Calculated properties

PET-MAD-S 1.6 (machine-learned potential) predicts that Ag2HgSiSSe3 (space group Cm) has a unit cell volume of 398.8 Å³, a number of atoms in the cell of 16 and a volume per atom of 24.93 Å³. GGA-PBE predicts that vacancy-ordered double perovskite Cs<sub>2</sub>SnI<sub>6</sub> has a unit cell volume (36 atoms) of 1748 Å³. PET-OMat-S+D3(BJ) (machine-learned potential) gives SrAgAuSnS<sub>4</sub> (space group C2, #5) a unit cell volume of 382.9 Å³ and a number of atoms in the cell of 16. r²SCAN predicts that NaBa3Pd3Si20 (space group Pm-3n) has a unit-cell volume of 1102 Å³ and a number of atoms in the cell of 54.